Computed values

r2SCAN meta-GGA predicts that CaCu2In5 (Immm, #71) has a C11 of 99.5 GPa, a C12 of 39.0 GPa, a C13 of 30.0 GPa, a C22 of 119 GPa, a C23 of 53.5 GPa and a C33 of 91.9 GPa.
HSE06 hybrid DFT gives Na2BiAuCl6 (P1, #1) a computed E_gap of 4.30 eV.